Computed values

Q: What does r2SCAN give for hexagonal BaHgO2 (P6_322, #182)?
A: The principal component of the electric field gradient at the oxygen site is 12.7 ×10²¹ V/m², the (V_xx − V_yy)/V_zz at the O site is 0.07, the O NQCC (absolute value) is 7.88 MHz and the maximum oxygen nuclear quadrupole resonance (NQR) frequency is 2.36 MHz.

Q: What does r2SCAN give for YbNb(BO3)2 (R-3)?
A: The principal component of the electric field gradient at the niobium site is 9.98 ×10²¹ V/m², the (V_xx − V_yy)/V_zz at the Nb site is 0.14, the Nb NQCC (absolute value) is 77.2 MHz, the maximum niobium nuclear quadrupole resonance (NQR) frequency is 12.8 MHz, the principal component of the electric field gradient at the boron site is 2.74 ×10²¹ V/m² and the (V_xx − V_yy)/V_zz at the B site is 0.07.

Task: estimate the r2SCAN result for triclinic TbCoSn2 (P-1, #2).
Answer: principal component of the electric field gradient at the cobalt site -2.06 ×10²¹ V/m², (V_xx − V_yy)/V_zz at the Co site 0.41, Co NQCC (absolute value) 20.9 MHz and maximum cobalt nuclear quadrupole resonance (NQR) frequency 4.41 MHz

Q: What does r2SCAN give for monoclinic PdAsO4 (C2/c, #15)?
A: The principal component of the electric field gradient at the arsenic site is -5.36 ×10²¹ V/m², the (V_xx − V_yy)/V_zz at the As site is 0.74, the As NQCC (absolute value) is 40.3 MHz and the maximum arsenic nuclear quadrupole resonance (NQR) frequency is 21.9 MHz.